Simulation summary

compound & symmetry & system & functional & result \\
\hline
LaYBeSiO6 & P4/nmm & - & DFT-HSE06 & computed least direct gap 4.35 eV; density 6.20 g/cm³; energy above competing phases 247 meV/atom \\
IrNi$_5$Zn$_2$ & P$\bar{1}$, #2 & - & DFT-r2SCAN & site moments (Ir) 0.34 μB \\
AcP & P6$_3$/mmc, #194 & - & DFT-HSE06 & computed least direct gap 1.08 eV \\
Bi$_3$SSc$_5$ & P6$_3$/mcm, #193 & - & DFT-r2SCAN & states at the Fermi level per eV per atom of its element (Sc 3d) 1.05; states at the Fermi level per eV per atom of its element (Bi 6s) 0.008; states at the Fermi level per eV per atom of its element (Bi 6p) 0.069; states at the Fermi level per eV per atom of its element (S 3p) 0.042 \\
Ga$_3$GePd$_4$ & R3, #146 & - & DFT-r2SCAN & elastic constant (C15) -1.0 GPa \\
NbSe$_4$V & P2/m, #10 & - & r²SCAN+rVV10 & net magnetic moment 0.00 μB/atom \\
CsGaP$_2$ & Cmme, #67 & - & DFT-HSE06 & computed least direct gap 1.08 eV \\
AlS & P6$_3$/mmc, #194 & at 6 GPa & rVV10 & volume 19.7 Å³/atom \\
ScGa7N8 & Cm & - & DFT-r2SCAN & electrons per atom (filled shells, Sc 3d) 1.4; band centre from the valence band top (filled shells, Sc 3d) -2.20 eV; electrons per atom (filled shells, Ga 4s) 0.8; band centre from the valence band top (filled shells, Ga 4s) -7.04 eV; electrons per atom (filled shells, Ga 4p) 1.0; band centre from the valence band top (filled shells, Ga 4p) -3.23 eV \\
YInSe3 & P3m1 & - & PBE0 & computed band gap 2.15 eV \\
Ni$_2$Sc$_5$Si & I4/mcm, #140 & - & DFT-r2SCAN & permittivity at 633 nm (ε1) -3.2; permittivity at 633 nm (ε2) 17 \\
BiOPPb$_4$ & I4mm, #107 & on the lattice of Ba4PBiO & DFT-PBEsol & lowest optical phonon at the zone centre (negative if imaginary) -103.1 cm⁻¹ \\
As$_6$O$_{24}$SrZr$_4$ & R$\bar{3}$, #148 & niobium atom occupying a zirconium lattice site (NbZr), site 6c at 0 0 0.36 & DD-RSH-CAM & transition level above valence band (+1/0) 5.54 eV; transition level below conduction band (+1/0) 3.44 eV; transition level above valence band (0/-1) 6.50 eV; transition level below conduction band (0/-1) 2.48 eV; transition level above valence band (-1/-3) 7.05 eV; transition level below conduction band (-1/-3) 1.93 eV \\
C$_{13}$H$_{19}$F$_2$NO$_5$ & P$\bar{1}$, #2 & - & r²SCAN+rVV10 & mean Bader charge (C) 0.53 e; mean Bader charge (H) 0.10 e; mean Bader charge (O) -1.22 e; mean Bader charge (N) -1.35 e; mean Bader charge (F) -0.68 e \\
C$_9$H$_{12}$O$_3$S & P2$_1$, #4 & - & r²SCAN+rVV10 & energy above hull 171 meV/atom; cohesive energy 4.65 eV/atom; density 1.45 g/cm³ \\
ordered Sr$_{0.5}$Ca$_{0.5}$AuGa & P$\bar{3}$m1, #164 & -1.5% uniaxial strain along [1-100] & DFT-PBEsol & lowest optical phonon at the zone centre (negative if imaginary) 57.80 cm⁻¹ \\
FeO$_4$Sb & Cmmm, #65 & - & r²SCAN+U & distance to the next valence band of its spin 0.00 eV \\
InS$_8$Ti$_5$ & C2/m, #12 & - & DFT-r2SCAN & mean Bader charge (In) 0.75 e; mean Bader charge (Ti) 1.70 e; mean Bader charge (S) -1.16 e \\
GeNi$_2$Sc$_2$ & Immm, #71 & +1% biaxial strain in the (010) plane & PET-OMAD-S (machine-learned potential) & lowest optical phonon at the zone centre (negative if imaginary) 99.68 cm⁻¹ \\
PtZn$_5$ & Cmmm, #65 & - & DFT-r2SCAN & colour CIELAB (L*) 88; colour CIELAB (a*) -2; colour CIELAB (b*) 5; colour CIELAB (C*) 5 \\
Cl$_4$CuRb & C2/c, #15 & - & r²SCAN+rVV10 shifted to the HSE06 gap & refractive index at 589 nm (at 3° from c) 2.49; refractive index at 589 nm (along b) 2.79; refractive index at 589 nm (nearly perpendicular to the bc plane) 3.44 \\
AuIn$_5$Y & P4/mmm, #123 & - & DFT-HSE06 & computed band gap 0.00 eV \\
Cu$_2$NiW & Pmmm, #47 & - & DFT-HSE06 & bulk modulus 199 GPa \\
CaLaSn2 & Amm2 & - & DFT-r2SCAN & density 5.53 g/cm³; energy above competing phases 32 meV/atom; cohesive energy 3.96 eV/atom; states at Fermi level 0.65 per eV per atom \\